Rb2K2BeAs2 (R-3m) | r²SCAN+rVV10 | mean on-site interatomic force constant (IFC) for Rb 26 N/m | mean on-site interatomic force constant (IFC) for K 24 N/m | mean on-site interatomic force constant (IFC) for Be 137 N/m | mean on-site interatomic force constant (IFC) for As 92 N/m